Simulation summary

According to r²SCAN, LiTiNbN3 (Imm2) has a unit-cell volume of 115.9 Å³, a number of atoms in the cell of 12 and a volume per atom of 9.660 Å³.
According to PET-OMAD-S (machine-learned potential), rhombohedral AgSbTeSe (R3m, #160) has a cell volume V (hexagonal axes) of 297.1 Å³, a number of atoms in the cell of 12 and a volume per atom of 24.76 Å³.
At the GGA-PBEsol level, orthorhombic Ca2SrCuO4 (Cmmm, #65) shows a conventional cell volume of 226.6 Å³ and a number of formula units Z of 2.
At the GGA-PBE level, orthorhombic Tm2CrB2 (Pnma, #62) shows a volume of the conventional unit cell of 348.2 Å³ and a number of formula units Z of 4.
According to r²SCAN, HfMo2O6 (P21/c) has a volume of the unit cell of 206.8 Å³ and a number of atoms in the cell of 18.
At the AM05 level, Mo5Ge3 (P63/mcm) shows a unit cell volume (16 atoms) of 238.4 Å³.
At the r2SCAN+D4 level, α-BiI shows a conventional cell volume of 1322 Å³ and a number of atoms in the cell of 32.
According to r²SCAN, rhombohedral Ti5CN3 (R3, #146) has a volume of the conventional unit cell (hexagonal axes, Z = 21) of 2013 Å³.
At the PBE+D3(BJ) level, CuAu-I ordered InGaAs2 (P-4m2, #115) shows a volume of the unit cell of 103.8 Å³, a number of formula units Z of 1 and a volume per atom of 25.94 Å³.
According to HSE06+D3, hexagonal Mo17SiS36 (P-6m2, #187) has a unit cell volume of 902.3 Å³ and a number of formula units Z of 1.
At the GGA-PBEsol level, MgHg3ZnTe5 (Imm2) shows a volume of the conventional unit cell of 658.9 Å³ and a number of atoms in the cell of 20.
According to HSE, Ti3MoAl2 (P-3m1) has a volume of the unit cell (6 atoms) of 94.68 Å³.
According to GGA-PBEsol, HfPd2Ag2 (Cmcm) has a cell volume of 325.8 Å³ and a number of formula units Z of 4.
According to DFT-LDA, cubic Ce (Im-3m, #229) has a unit cell volume of 46.14 Å³ and a number of atoms in the cell of 2.
According to r2SCAN+U, monoclinic Fe5O8 (P21/c, #14) has a cell volume V (Z = 2) of 262.6 Å³.
According to GGA-PBEsol, orthorhombic SrHfSe3 (Cmcm, #63) has a cell volume V of 1045 Å³ and a number of atoms in the cell of 40.
At the PET-OMAD-S (machine-learned potential) level, trigonal Cs2LiRhCl6 (P-3m1, #164) shows a conventional cell volume (10 atoms) of 262.9 Å³.
According to GGA-PBEsol, TaVO5 (I4mm) has a unit cell volume (14 atoms) of 237.7 Å³.
At the PET-OMAD-S (machine-learned potential) level, trigonal Y3GeTe2 (P-3m1, #164) shows a volume of the unit cell (Z = 1) of 162.1 Å³.
At the r²SCAN level, orthorhombic YCo2Ga5 (Immm, #71) shows a conventional cell volume (Z = 2) of 255.5 Å³.
According to PET-OMat-S (machine-learned potential), orthorhombic ThCoGa4 (Cmcm, #63) has a unit cell volume of 434.0 Å³ and a number of formula units Z of 4.
At the r²SCAN level, otavite (CdCO3) shows a cell volume (hexagonal axes, 30 atoms) of 344.7 Å³.
According to GGA-PBE, cubic Mg3ZnO4 (Pm-3m, #221) has a unit-cell volume of 78.04 Å³ and a number of formula units Z of 1.
According to r²SCAN, tetragonal Cs2PbMgBr6 (P4/mmm, #123) has a volume of the conventional unit cell of 368.8 Å³ and a number of atoms in the cell of 10.